DFT results

| crystal | symmetry | functional | mean atomic volume [Å³/atom] |
|---|---|---|---|
| Cd3Se2Te | I-4m2 | PET-OMat-S (machine-learned potential) | 32.0 |